Calculated properties

- hexagonal beryllium oxide (11-20) on a cubic hafnium nitride (100) substrate: r²SCAN+rVV10 (remark: this method missed its lab check) film electronic permittivity (out-of-plane) 2.95